We ran r²SCAN on BaPdCu2 [R3m] and found that its CIELAB lightness L* is 74, its color coordinate a* is 3, its b* is -2 and its chroma in the CIE L*a*b* colour space is 3.

We ran r²SCAN on Ba2Sn3Ge2 [C2/m] and found that its CIELAB lightness L* is 75, its color coordinate a* is 1, its b* is -2 and its chroma in the CIE L*a*b* colour space is 2.

We ran r²SCAN on Ca2Cu6P5 [I4/mmm] and found that its CIELAB lightness L* is 70, its color coordinate a* is -3, its b* is -2 and its chroma in the CIE L*a*b* colour space is 4.

When La6RuIrPt2 [R3] is calculated with r²SCAN, the CIELAB lightness L* is 75, the color coordinate a* is -1, the b* is 4 and the chroma in the CIE L*a*b* colour space is 4.

We ran r²SCAN on HfPt7Si2 [I4/mmm, no. 139] and found that its CIELAB lightness L* is 79, its color coordinate a* is -2, its b* is -1 and its chroma in the CIE L*a*b* colour space is 3.

When HfGa12 [Im-3, no. 204] is calculated with r²SCAN, the CIELAB lightness L* is 92, the color coordinate a* is 0.00, the b* is 0.00 and the chroma in the CIE L*a*b* colour space is 0.00.

When La5Ru2Sb [I4/mcm, no. 140] is calculated with r²SCAN, the CIELAB lightness L* is 78, the color coordinate a* is -1, the b* is 2 and the chroma in the CIE L*a*b* colour space is 2.

When YRuAsO [P4/nmm, no. 129] is calculated with r²SCAN, the CIELAB lightness L* is 74, the color coordinate a* is -5, the b* is 6 and the chroma in the CIE L*a*b* colour space is 8.

We ran r²SCAN on Ca2ScZn3 [Cmmm, no. 65] and found that its CIELAB lightness L* is 75, its color coordinate a* is 3, its b* is -3 and its chroma in the CIE L*a*b* colour space is 4.

We ran r²SCAN on CoGe [P6/mmm, no. 191] and found that its CIELAB lightness L* is 75, its color coordinate a* is 8, its b* is 10 and its chroma in the CIE L*a*b* colour space is 13.

When Sc2Zn3Sn3 [Pmmm, no. 47] is calculated with r²SCAN, the CIELAB lightness L* is 86, the color coordinate a* is -2, the b* is 4 and the chroma in the CIE L*a*b* colour space is 5.

When Ta5Ru6Rh [Immm, no. 71] is calculated with r²SCAN, the CIELAB lightness L* is 80, the color coordinate a* is 0.00, the b* is -1 and the chroma in the CIE L*a*b* colour space is 1.

We ran r²SCAN on PtZnGa [Cm] and found that its CIELAB lightness L* is 88, its color coordinate a* is 0.00, its b* is 11 and its chroma in the CIE L*a*b* colour space is 11.

We ran r²SCAN on Y4NiRh2 [R-3m, no. 166] and found that its CIELAB lightness L* is 75, its color coordinate a* is 3, its b* is 12 and its chroma in the CIE L*a*b* colour space is 12.

When BaNiPdSb2 [I-4m2, no. 119] is calculated with r²SCAN, the CIELAB lightness L* is 72, the color coordinate a* is 4, the b* is 8 and the chroma in the CIE L*a*b* colour space is 9.

We ran r²SCAN on CaSc4O6 [Cmcm, no. 63] and found that its CIELAB lightness L* is 68, its color coordinate a* is 27, its b* is 83 and its chroma in the CIE L*a*b* colour space is 87.